[r2SCAN with HSE06's shift] amorphous AlZrHfLaON (13.3 at.% Al, 11.5 at.% Zr, 8.1 at.% Hf, 4.1 at.% La, 58.6 at.% O and 4.4 at.% N) (remark: a learned potential made the glass): computed optical band gap Eg from the Tauc plot = 4.692 eV, n at 633 nm = 2.039
[r2SCAN with HSE06's shift] amorphous hafnium aluminum oxide (Hf0.84Al0.16O1.92) (remark: a learned potential made the glass): computed optical band gap Eg from the Tauc plot = 5.490 eV, n at 633 nm = 2.049
[r2SCAN with HSE06's shift] amorphous lanthanum titanium silicon oxide (Ti/(La+Ti+Si) = 0.33, Si/(La+Ti+Si) = 0.14) (remark: a learned potential made the glass): computed optical band gap Eg from the Tauc plot = 4.655 eV, n at 633 nm = 2.050
[r2SCAN with HSE06's shift] amorphous Te-Ge-Se (18 at.% Ge and 10 at.% Se, balance Te) (remark: a learned potential made the glass; this method failed a lab check: Tauc gap, between like materials): computed optical band gap Eg from the Tauc plot = 0.722 eV
[r2SCAN with HSE06's shift] amorphous SiAlON (21.1 at.% Si, 20.2 at.% Al, 31.1 at.% O and 27.6 at.% N) (remark: a learned potential made the glass): computed optical band gap Eg from the Tauc plot = 5.332 eV, n at 633 nm = 1.818
[r2SCAN with HSE06's shift] amorphous silicon aluminum phosphorus oxide (Al/(Si+Al+P) = 0.32, P/(Si+Al+P) = 0.19) (remark: a learned potential made the glass): computed optical band gap Eg from the Tauc plot = 6.97 eV, n at 633 nm = 1.497
[r2SCAN with HSE06's shift] amorphous lanthanum titanium niobium oxide (Ti/(La+Ti+Nb) = 0.38, Nb/(La+Ti+Nb) = 0.15) (remark: a learned potential made the glass): computed optical band gap Eg from the Tauc plot = 4.52 eV, n at 633 nm = 2.151
[r2SCAN with HSE06's shift] amorphous Ti42Ta23Zr19Al16 oxide (remark: a learned potential made the glass): computed optical band gap Eg from the Tauc plot = 4.234 eV, n at 633 nm = 2.181
[r2SCAN with HSE06's shift] amorphous silicon phosphorus aluminum oxide (Si0.82P0.13Al0.05O2.04) (remark: a learned potential made the glass): computed optical band gap Eg from the Tauc plot = 7.476 eV, n at 633 nm = 1.474
[r2SCAN with HSE06's shift] amorphous AlSiON (30 at.% Al, 10 at.% Si, 49.8 at.% O and 10.2 at.% N) (remark: a learned potential made the glass): computed optical band gap Eg from the Tauc plot = 5.159 eV, n at 633 nm = 1.718
[r2SCAN with HSE06's shift] amorphous Ge-Se-Te (29 at.% Se and 21 at.% Te, balance Ge) (remark: a learned potential made the glass; this method failed a lab check: Tauc gap, between like materials): computed optical band gap Eg from the Tauc plot = 0.451 eV
[r2SCAN with HSE06's shift] amorphous Se-As (38 at.% As, balance Se) (remark: a learned potential made the glass; this method failed a lab check: Tauc gap, between like materials): computed optical band gap Eg from the Tauc plot = 1.544 eV
[r2SCAN with HSE06's shift] amorphous aluminum silicon boron yttrium oxide (Si/(Al+Si+B+Y) = 0.26, B/(Al+Si+B+Y) = 0.1, Y/(Al+Si+B+Y) = 0.07) (remark: a learned potential made the glass): computed optical band gap Eg from the Tauc plot = 6.355 eV, n at 633 nm = 1.615
[r2SCAN with HSE06's shift] amorphous aluminum niobium oxide (Al0.9Nb0.1O1.6) (remark: a learned potential made the glass): computed optical band gap Eg from the Tauc plot = 4.388 eV, n at 633 nm = 1.760
[r2SCAN with HSE06's shift] amorphous hafnium yttrium oxide (Hf0.95Y0.05O1.975) (remark: a learned potential made the glass): computed optical band gap Eg from the Tauc plot = 5.510 eV, n at 633 nm = 2.078
[r2SCAN with HSE06's shift] amorphous niobium lanthanum oxide (Nb0.92La0.08O2.42) (remark: a learned potential made the glass): computed optical band gap Eg from the Tauc plot = 4.169 eV
[r2SCAN with HSE06's shift] amorphous tin silicon magnesium oxide (Si/(Sn+Si+Mg) = 0.2, Mg/(Sn+Si+Mg) = 0.13) (remark: a learned potential made the glass): computed optical band gap Eg from the Tauc plot = 2.876 eV, n at 633 nm = 1.898
[r2SCAN with HSE06's shift] amorphous Te-Sb-Ga (18 at.% Sb and 8 at.% Ga, balance Te) (remark: a learned potential made the glass; this method failed a lab check: Tauc gap, between like materials): computed optical band gap Eg from the Tauc plot = 0.549 eV
[r2SCAN with HSE06's shift] amorphous silicon titanium barium tellurium oxide (Si/(Si+Ti+Ba+Te) = 0.26, Ti/(Si+Ti+Ba+Te) = 0.12, Ba/(Si+Ti+Ba+Te) = 0.06) (remark: a learned potential made the glass): computed optical band gap Eg from the Tauc plot = 3.675 eV, n at 633 nm = 1.974
[r2SCAN with HSE06's shift] amorphous Si80Ti20 oxide (remark: a learned potential made the glass): computed optical band gap Eg from the Tauc plot = 4.888 eV, n at 633 nm = 1.593
[r2SCAN with HSE06's shift] amorphous Sb34As22Se44 (remark: a learned potential made the glass; this method failed a lab check: Tauc gap, between like materials): computed optical band gap Eg from the Tauc plot = 1.039 eV
[r2SCAN with HSE06's shift] amorphous tantalum bismuth oxide (Ta0.81Bi0.19O2.31) (remark: a learned potential made the glass): computed optical band gap Eg from the Tauc plot = 4.402 eV, n at 633 nm = 2.143
[r2SCAN with HSE06's shift] amorphous AlHfON (31.5 at.% Al, 7.9 at.% Hf, 55.8 at.% O and 4.8 at.% N) (remark: a learned potential made the glass): computed optical band gap Eg from the Tauc plot = 4.983 eV, n at 633 nm = 1.829
[r2SCAN with HSE06's shift] amorphous Hf60Y40 oxynitride with 42% N (remark: a learned potential made the glass): computed optical band gap Eg from the Tauc plot = 3.322 eV, n at 633 nm = 2.333
[r2SCAN with HSE06's shift] amorphous Hf56Ta44 oxide (remark: a learned potential made the glass): computed optical band gap Eg from the Tauc plot = 5.021 eV, n at 633 nm = 2.065
[r2SCAN with HSE06's shift] amorphous Si15Ge5Se80 (remark: a learned potential made the glass; this method failed a lab check: Tauc gap, between like materials): computed optical band gap Eg from the Tauc plot = 1.836 eV
[r2SCAN with HSE06's shift] amorphous Ge29Sb27Te24Se20 (remark: a learned potential made the glass; this method failed a lab check: Tauc gap, between like materials): computed optical band gap Eg from the Tauc plot = 0.490 eV
[r2SCAN with HSE06's shift] amorphous Te-Ge-Se (34 at.% Ge and 24 at.% Se, balance Te) (remark: a learned potential made the glass; this method failed a lab check: Tauc gap, between like materials): computed optical band gap Eg from the Tauc plot = 0.718 eV
[r2SCAN with HSE06's shift] amorphous hafnium lanthanum oxide (La/(Hf+La) = 0.44) (remark: a learned potential made the glass): computed optical band gap Eg from the Tauc plot = 5.41 eV, n at 633 nm = 2.062
[r2SCAN with HSE06's shift] amorphous Se-As-Ge (36 at.% As and 26 at.% Ge, balance Se) (remark: a learned potential made the glass; this method failed a lab check: Tauc gap, between like materials): computed optical band gap Eg from the Tauc plot = 1.184 eV
[r2SCAN with HSE06's shift] amorphous Si69Y23B8 oxide (remark: a learned potential made the glass): computed optical band gap Eg from the Tauc plot = 6.736 eV, n at 633 nm = 1.603
[r2SCAN with HSE06's shift] amorphous aluminum silicon oxide (Al0.82Si0.18O1.59) (remark: a learned potential made the glass): computed optical band gap Eg from the Tauc plot = 5.824 eV, n at 633 nm = 1.641